Computed values

- TiRh2, (010)-cut slab, ~12 Å thick, outermost Ti replaced by Hf: r2SCAN density of states N(E) averaged over approximately EF ± 0.2 eV 0.729 states/eV per atom
- Hf2Ti4AgSb (Pm): HSE06 density of states N(E) averaged over approximately EF ± 0.2 eV 0.648 states/eV per atom
- C49 HfSi2, external pressure of 4 GPa: LDA (VWN) density of states N(E) averaged over approximately EF ± 0.2 eV 0.233 states/eV per atom
- AgBi2Sb (P2/m), cell parameters taken from AgSn2Sb: PBEsol density of states N(E) averaged over approximately EF ± 0.2 eV 0.426 states/eV per atom, mean Fermi velocity ⟨vF⟩ 8.653 10⁵ m/s